With r2SCAN+rVV10, we obtain for CaCd2As2 (0001) covered by SrZn2As2 (0001), lattice match 3 a work of separation of 1.28 J/m², a shortest distance across of 2.69 Å and an interface dipole of 0.615 eV. Calculations on rhombohedral InSe (0001) covered by ZnSe (111)B, lattice match 2 with r2SCAN+rVV10 yield a work of separation of 0.430 J/m², a shortest distance across of 2.47 Å and an interface dipole of 0.617 eV. With r2SCAN+rVV10, we obtain for P42/mnm MgF2(100) on C2/m In2Ge2O7(111), fit 2 a work of separation of 1.29 J/m², a shortest distance across of 1.99 Å and an interface dipole of 0.237 eV. Calculations on Si2N2O (010) covered by FeAl3Si2 (110) with r2SCAN+rVV10 (remark: this method failed a lab check: work of separation) yield a work of separation of 2.70 J/m². Calculations on BaSnO3 (100) covered by RuSe2 (100) with r2SCAN+rVV10 yield a work of separation of 0.838 J/m², a shortest distance across of 2.73 Å and an interface dipole of -0.743 eV. With r2SCAN+rVV10, we obtain for As2Se3 (010) covered by NaBr (100) a work of separation of 0.252 J/m², a shortest distance across of 3.12 Å and an interface dipole of -0.0918 eV. Calculations on Ni (111) covered by Sb2Te (0001), lattice match 2 with r2SCAN+rVV10 yield a work of separation of 1.74 J/m², a shortest distance across of 2.42 Å and a contact potential of -0.409 eV. With r2SCAN+rVV10, we obtain for cubic CdSe (110) covered by Ti3AlC (100) (remark: this method failed a lab check: work of separation) a work of separation of 1.58 J/m². With r2SCAN+rVV10, we obtain for P63/mmc InSe(0001) on Fm-3m Ar(111) a work of separation of 0.11 J/m², a shortest distance across of 3.84 Å and an interface dipole of 0.06 eV. With r2SCAN+rVV10, we obtain for Pt3Sn(111) on MoN-ended MoN(11−20) (δ-MoN structure) a work of separation of 3.09 J/m², a work of adhesion (at most twice the metal's surface energy) of 3.09 J/m², a contact angle of 35.8 degrees and a spacing of 2.09 Å. Calculations on rhombohedral Ga2O3 (01-12) covered by Ta2O5 (100) with r2SCAN+rVV10 yield a work of separation of 2.84 J/m², a shortest distance across of 1.92 Å and an interface dipole of 1.00 eV. With r2SCAN+rVV10, we obtain for Ba2OTe (001) covered by Ta5N6 (10-10) (remark: this method failed a lab check: work of separation) a work of separation of 1.11 J/m².